DFT results

DFT-PBEsol run on FeRuGa (Pm, #6) (remark: doubtful: it relaxed to a cell whose proportions differ from the given one's by over 8%) finished: unit cell volume = 74.78 Å³, number of atoms in the cell = 6
PET-MAD-S 1.6 (machine-learned potential) run on ordered Zr₀.₅Ti₀.₅O₂ (Pmn2₁, #31) finished: unit cell volume = 226.7 Å³, number of atoms in the cell = 12, volume per atom = 18.89 Å³
DFT-r2SCAN run on CaCu5-type SrPt₅ finished: unit cell volume (6 atoms) = 112.1 Å³, volume per atom = 18.69 Å³
B3LYP run on A15 Ti₃Ir (Pm3̄n, #223) finished: unit cell volume = 127.7 Å³, number of formula units Z = 2
DFT-PBEsol run on Mn₃Fe₃Sn₂ (P6̄m2, #187) finished: unit cell volume = 105.8 Å³, number of formula units Z = 1
SevenNet-l3i5 (machine-learned potential) run on YRu₄P₁₂ (Im3̄, #204) finished: unit cell volume (Z = 2) = 528.3 Å³
DFT-r2SCAN run on Er₂Hg₃Ga (P3m1, #156) finished: unit cell volume (Z = 1) = 137.0 Å³, volume per atom = 22.84 Å³
r2SCAN+rVV10 run on alpha-SnS (Pnma, #62) finished: unit cell volume (Z = 4) = 195.7 Å³
DFT-r2SCAN run on Ta₆RhIr (Pm3̄, #200) finished: unit cell volume = 135.8 Å³, number of formula units Z = 1, volume per atom = 16.97 Å³
DFT-PBE run on InAlPAs (P3m1) finished: unit cell volume = 198.9 Å³, number of atoms in the cell = 8
DFT-r2SCAN run on famatinite Cu3SbS4 (I-42m) finished: unit cell volume (16 atoms) = 309.9 Å³
DFT-PBEsol run on Fe₃Si (Fm3̄m, #225) finished: unit cell volume (16 atoms) = 169.0 Å³
r2SCAN+D3(BJ) run on ordered WSe₀.₅Te₁.₅ (Pm, #6) finished: unit cell volume (6 atoms) = 151.7 Å³
AM05 run on YVIr₂Al (I4̄m2, #119) finished: unit cell volume = 174.5 Å³, number of atoms in the cell = 10, volume per atom = 17.45 Å³
r2SCAN+U+rVV10 run on RbCuCrCl₆ (C2, #5) finished: unit cell volume (18 atoms) = 482.6 Å³
DFT-r2SCAN run on Hf₂In (P6₃/mmc, #194) finished: unit cell volume = 129.3 Å³, number of formula units Z = 2
MACE-MPA-0 (machine-learned potential) run on RuCo2NiIrAl5 (Amm2) finished: unit cell volume (20 atoms) = 252.2 Å³
r2SCAN+rVV10 run on C (R3̄m, #166) finished: unit cell volume (hexagonal axes) = 106.9 Å³, number of atoms in the cell = 12
rVV10 run on TeO₂ (P4₂/mbc, #135) finished: unit cell volume = 398.2 Å³, number of atoms in the cell = 24
r2SCAN+rVV10 run on KTl₂NbO₄ (Pmn2₁, #31) finished: unit cell volume = 344.5 Å³, number of atoms in the cell = 16
DFT-PBEsol run on MgMn₆Sn₆ (P6/mmm, #191) finished: unit cell volume (13 atoms) = 219.0 Å³
PET-OMAD-S+D3(BJ) (machine-learned potential) run on 3R-MoSSe (R3m, #160) finished: unit cell volume (hexagonal axes, Z = 3) = 156.0 Å³
r2SCAN+rVV10 run on Hg2CdTe2S (Imm2) finished: unit cell volume (12 atoms) = 375.2 Å³
MACE-MPA-0+D3(BJ) (machine-learned potential) run on ordered Cd₀.₅Hg₀.₅I₂ (P4̄m2, #115) finished: unit cell volume = 240.7 Å³, number of atoms in the cell = 6